DFT results

Ag2In2SeS3 (space group C2)
functional: r2SCAN+rVV10
n-type DOS effective mass: 0.12 mₑ
effective density of states at the conduction band edge at 300 K: 1e+18 cm^-3
energy offset of the second conduction band from the first: 2.14 eV
effective mass of a hole (m*h): 0.68 mₑ
hole DOS effective mass: 0.78 mₑ
effective density of states in the valence band at 300 K: 1.7e+19 cm^-3

Pt3Sb (space group I4/mmm), (101) surface, terminated by a half layer of Sb, with Pt beneath
functional: DFT-r2SCAN
surface energy γ̄ (mean of top and bottom surfaces): 1.37 J/m2
isotropic part of the mean tensile surface stress: 2.4 N/m

stannic fluoride (SnF4) (space group I4/mmm), Ga_Sn, under the most favorable growth conditions for the defect
functional: r2SCAN+rVV10 with HSE06 band edges
remark: further charges may be stable
formation energy in the 0 charge state with the Fermi level at the valence band maximum: 1.24 eV
formation energy in the -1 charge state with the Fermi level at the valence band maximum: 4.08 eV

chalcopyrite silver indium ditelluride, As_Te, 1/16 substitution
functional: DFT-r2SCAN
mean dopant–neighbour distance over the 4 closest atoms: 2.579 Å
per-atom volume change ΔV/V0: -1.705 %

Co2FeSi (space group Fm-3m), +2.25% biaxial strain in the (001) plane, other dimensions held
functional: r2SCAN+SOC
calculated bandgap energy: 0.00 eV

C18H24N2O4 (space group P-1)
functional: r2SCAN+rVV10
⟨V_Bader⟩(C): 9.1 Å^3
⟨V_Bader⟩(H): 6.1 Å^3
⟨V_Bader⟩(O): 17.3 Å^3
⟨V_Bader⟩(N): 14.7 Å^3

ZrSe2S (space group P21/m)
functional: r2SCAN+rVV10
elastic modulus c46: -0.9 GPa

TcCoSi4 (space group I4/mcm)
functional: DFT-r2SCAN
total magnetic moment per atom: 0.00 Bohr magnetons per atom

SrCa2Rh (space group Cmcm)
functional: DFT-r2SCAN
unscreened free-electron (Drude) plasma energy: 2.98 eV
lowest of the three principal unscreened plasma energies: 2.82 eV
lowest volume plasmon energy Ep: 5.89 eV
localized surface plasmon resonance quality factor −ε1/ε2 at 633 nm: 0.36
solar energy absorption of an opaque layer: 43 %
daylight transmission at 10 nm thickness: 38 %

AgZnFeF6 (space group P-31c)
functional: r2SCAN+U and HSE06
static dielectric constant: 6.8

a-Si20.1Y10.8Al5O64
functional: r2SCAN with HSE06's shift
remark: a learned potential made the glass
calculated Tauc gap: 6.40 eV
n (λ = 633 nm): 1.678

2D heterostructure MoSSe/BiTeBr
functional: r2SCAN+rVV10
Eb: 12.8 meV/Å²
separation between the two sheets: 3.46 Å
interface dipole: -0.0297 eV

Rb2Ag2SeTe (space group P-6m2), -2% biaxial strain in the (10-10) plane
functional: DFT-HSE06
frequency of the lowest Γ-point optical mode (negative values denote imaginary frequencies): 38.52 cm^-1

cubic SrHg(110) on rhombohedral BaSiF6(11-20)
functional: r2SCAN+rVV10 with HSE06 band edges
remark: this method failed a lab check: a barrier's change between two metals on one substrate
n-SBH: 2.36 eV
p-SBH: 7.95 eV

film of hexagonal GaN(11-20) on orthorhombic P(010)
functional: r2SCAN+rVV10 with HSE06 band edges
Ev(GaN) - Ev(P): -1.64 eV
Ec(GaN) - Ec(P): 1.17 eV

WFe2Ni (space group P4/mmm), -0.8% biaxial strain parallel to (001)
functional: DFT-r2SCAN
average volume per atom: 11.8 Å³/atom